## rhombohedral NbLa2MgO6 [#148]
GGA-PBEsol results
lowest Γ-point phonon frequency excluding acoustic modes (imaginary reported as negative): 41.29 cm^-1

## SrRuCoAs2 [I-4m2]
DFT-LDA results
formation enthalpy: -0.67 eV per atom

## tetragonal Pd5Zr4Mg [#123]
r2SCAN meta-GGA results
volume-specific absorption cross-section σ_abs/V of a small sphere in H₂O (400–700 nm): 28 μm²/μm³
volume-specific absorption cross-section σ_abs/V of a small sphere in H₂O (700–1350 nm): 4.1 μm²/μm³

## monoclinic Bi5O7I [#12]
r2SCAN+rVV10 results
distance between the nearest bismuth and oxygen atoms: 2.07 Å
distance between the nearest oxygen and iodine atoms: 3.63 Å

## orthorhombic ZnAu2Ag3 [#65]
r2SCAN meta-GGA results
unscreened plasma frequency: 8.11 eV
Fermi velocity v_F (rms): 12.7 ×10⁵ m/s
electrical resistivity times electron MFP: 9.85 ×10⁻¹⁶ Ω m²
smallest principal plasma frequency: 7.90 eV
maximum plasma energy ħω_p: 8.21 eV
ρλ along the most favorable axis: 9.71 ×10⁻¹⁶ Ω m²

## MgRhCu2 [I-4m2]
r2SCAN meta-GGA results
e-ph resistivity at room temperature (I ∥ ab): 8.505 μΩ·cm
phonon contribution to the c-axis resistivity at room temperature: 6.749 μΩ·cm
electron-phonon mass enhancement parameter λ: 0.182
conduction-electron mean free path at room temperature: 14.77 nm

## Ba2V3MoAs4 [P4/nmm]
r2SCAN meta-GGA results
max. atomic moment: 1.50 μ_B
magnetic polarization J: 0.00 T
absolute DOS spin polarization at E_F: 0.00 %
energy of the lowest non-ferromagnetic order relative to the ferromagnetic state: -105 meV per magnetic atom

## orthorhombic AlIn5La6 [#71]
r2SCAN meta-GGA results
L* (CIELAB colour): 82
CIELAB a*: -5
b* (CIELAB color): 1
CIE 1976 a,b chroma: 5

## orthorhombic BeZnTe2 [#33]
Meep, on r2SCAN with the gap of HSE06 results
flat-lens zone efficiency at λ = 633 nm: 77 %

## rhombohedral V9Ta4 [#166]
r2SCAN meta-GGA results
average Ta Bader charge: 0.03 e
average V Bader charge: -0.01 e

## rhombohedral Pb2TlLiBr6 [#146]
r2SCAN+rVV10 results
hole effective mass in the ab plane: 0.80 m0
m_h* (∥ c): 2.2 m0

## Sr2MgGe2O7 [P-421m]
r2SCAN meta-GGA results
percent change in lattice parameter a per 1% change in volume: 0.32
percent expansion of the c axis for 1% volume expansion: 0.36

## monoclinic Rh2CoTe6 [#12]
r2SCAN+rVV10 results
wavelength at the reflectance minimum: 690 nm
R_min at the reflectivity dip: 52 %

## K2PbNpCl8 [P2/m]
r2SCAN+rVV10 shifted to the HSE06 gap results
computed absorption onset relative to the band gap: 0.41 eV
photon energy at which the direct absorption coefficient reaches 10 μm⁻¹: 4.37 eV
direct absorption coefficient at 589 nm: 0.0098 per μm
maximum theoretical PV efficiency for a 0.5-micrometer-thick absorber (direct absorption only): 11.6 %

## cubic antiperovskite SnSr3O, electrons in the conduction band
r2SCAN + spin-orbit coupling results
remark: The undoped crystal's own electrons and holes change the coefficient by 10 μV/K or more up to 10¹⁹ per cm³ at 300 K, up to 10¹⁹ at 600 K and up to 10²⁰ at 900 K, and the second set's often at heavier doping and lower temperature too. Those values, of which some even have their sign reversed, hang on the gap, and on giving electrons and holes the same relaxation time. r2SCAN usually makes a gap too narrow. HSE06 gives these bands no gap
thermoelectric power at 900 K and a carrier density of 1e+18 cm⁻³: 7 μV/K
thermoelectric power at 900 K and a carrier density of 1e+19 cm⁻³: -30 μV/K
thermoelectric power at 900 K and a carrier density of 1e+20 cm⁻³: -122 μV/K

## hexagonal Ga3CoNb2 [#194]
r2SCAN meta-GGA results
compression modulus: 173 GPa